Calculated properties

BaSrAu2Si4P6 (Pm)
functional: HISS
average electron effective mass: 0.59 m_e

Cs4ZnAsP (R3m)
functional: DFT-r2SCAN
average electron effective mass: 0.30 m_e

Ca3V2O3S4 (P63)
functional: DFT-r2SCAN
average electron effective mass: 4.20 m_e

ordered GeS0.5Se0.5 (Pmc21), isolated sheet, 2 layers
functional: SCAN
remark: doubtful
average electron effective mass: 1.62 m_e

Cu4Ge2SeS5 (P1)
functional: TM
remark: doubtful: the gap is so narrow that the bands may be inverted
average electron effective mass: 0.08 m_e

LiPdGeO4 (Imma)
functional: DFT-r2SCAN
average electron effective mass: 0.94 m_e

YMg2Ti3S8 (R-3m)
functional: DFT-r2SCAN
average electron effective mass: 2.10 m_e

AlAsO4 (Cmmm)
functional: DFT (LDA)
average electron effective mass: 0.29 m_e

AgBO2 (Cc)
functional: DFT-r2SCAN
average electron effective mass: 0.85 m_e

Na3TaS2Se2 (Fmm2)
functional: r2SCAN+D3(BJ)
average electron effective mass: 1.54 m_e

Tl2NdPmSe4 (P2/m)
functional: r2SCAN+rVV10
average electron effective mass: 0.79 m_e

SrZn(SeO3)2 (P21/c)
functional: DFT-r2SCAN
average electron effective mass: 7.70 m_e

Cs2Na2PuS4 (C2/m)
functional: r2SCAN+rVV10
average electron effective mass: 36.00 m_e

ScZn2SbO6 (R3)
functional: r2SCAN+D3(BJ)-ATM
average electron effective mass: 0.34 m_e

p-dichlorobenzene (C6H4Cl2) (P21/c)
functional: r2SCAN+rVV10
average electron effective mass: 2.70 m_e

BaSrScNbO6 (Cm)
functional: DFT-PBEsol
remark: doubtful
average electron effective mass: 0.76 m_e

LuClI2 (P21/m)
functional: r2SCAN+rVV10
average electron effective mass: 0.84 m_e

Cd4MgSTe4 (R3m)
functional: DFT-PBEsol
average electron effective mass: 0.09 m_e

CdSnSeTe (P63mc)
functional: HLE17
average electron effective mass: 0.17 m_e

CrSbSe3 (Pnma)
functional: r2SCAN+rVV10
average electron effective mass: 1.20 m_e

K8ZnTl10 (P4/nnc)
functional: DFT-r2SCAN
average electron effective mass: 0.61 m_e

SrB2S4 (Cccm)
functional: DFT-r2SCAN
average electron effective mass: 0.61 m_e

Te2SO4F6 (P212121)
functional: DFT-r2SCAN
average electron effective mass: 5.20 m_e

Al5N3O3 (Pmm2)
functional: DFT-HSE06
average electron effective mass: 0.52 m_e

Rb2CdO2 (I4/mmm)
functional: DFT-r2SCAN
average electron effective mass: 0.68 m_e

Pb4GeSe2Te3 (R3m)
functional: DFT-PBEsol
average electron effective mass: 0.12 m_e

CsFe(SO4)2 (P-3)
functional: r2SCAN+U
average electron effective mass: 9.20 m_e

scheelite-type YVO4 (I41/a)
functional: DFT-r2SCAN
remark: doubtful
average electron effective mass: 3.17 m_e

Cu2HgSiS4 (I-42m), at 8 GPa
functional: OFR2
average electron effective mass: 0.18 m_e

ordered Rb1.5Li0.5S (Ibam)
functional: r2SCAN+rVV10
average electron effective mass: 0.38 m_e

Mg3Cd2HgSe6 (P3m1), at 8 GPa
functional: TASK
average electron effective mass: 0.22 m_e

KTaO3 (Pm-3m)
functional: r2SCAN, without spin-orbit coupling, over all directions
average electron effective mass: 0.46 m_e
experimental value: electron mass 0.8 m_e (perovskite, density-of-states, Seebeck coefficient)